Calculated properties

delafossite copper aluminum oxide (R-3m), Mg-on-Cu substitution, growth conditions most conducive to defect formation by r2SCAN with HSE06 band edges => formation energy with Fermi level at valence band top (charge +1) 1.29 eV, formation energy with Fermi level at valence band top (charge 0) 3.88 eV, formation energy with Fermi level at valence band top (charge -1) 7.11 eV
ScVO8Se2 (P21/c), interstitial Sc, growth conditions most conducive to defect formation by r2SCAN with HSE06 band edges (remark: further charges may be stable) => formation energy with Fermi level at valence band top (charge +3) -2.24 eV, formation energy with Fermi level at valence band top (charge +2) -0.09 eV, formation energy with Fermi level at valence band top (charge +1) 1.79 eV, formation energy with Fermi level at valence band top (charge 0) 4.16 eV
CuBaSeF (P4/nmm), Cu vacancy, growth conditions most conducive to defect formation by r2SCAN with HSE06 band edges => formation energy with Fermi level at valence band top (charge 0) 0.38 eV, formation energy with Fermi level at valence band top (charge -1) 0.48 eV
RbZn4(BO3)3 (P2/c), interstitial Zn, in the growth that favours it most by r2SCAN with HSE06 band edges (remark: further charges may be stable) => formation energy with Fermi level at valence band top (charge +2) -3.75 eV, formation energy with Fermi level at valence band top (charge 0) 2.58 eV
olivine-type Mg2SiS4 (Pnma), P-on-Si substitution, growth conditions most conducive to defect formation by r2SCAN with HSE06 band edges => formation energy with Fermi level at valence band top (charge +1) -1.24 eV, formation energy with Fermi level at valence band top (charge 0) 1.68 eV, formation energy with Fermi level at valence band top (charge -1) 3.97 eV, formation energy with Fermi level at valence band top (charge -2) 7.81 eV, formation energy with Fermi level at valence band top (charge -3) 11.38 eV
1T-HfSe2 (P-3m1), interstitial H, in the growth that favours it most by r2SCAN+rVV10 with HSE06 band edges => formation energy with Fermi level at valence band top (charge +1) 0.90 eV, formation energy with Fermi level at valence band top (charge -1) 2.42 eV
ordered Mg0.5Zn0.5Se0.5S0.5 (R3m), Se-on-S antisite, growth conditions most conducive to defect formation by r2SCAN with HSE06 band edges => formation energy with Fermi level at valence band top (charge 0) -0.07 eV
Sc2Ni2O7 (Fd-3m), Fe-on-Ni substitution, reservoirs: phases into which the host would decompose by r2SCAN with HSE06 band edges (remark: further charges may be stable) => formation energy with Fermi level at valence band top (charge +1) -1.01 eV, formation energy with Fermi level at valence band top (charge 0) 0.20 eV, formation energy with Fermi level at valence band top (charge -2) 5.03 eV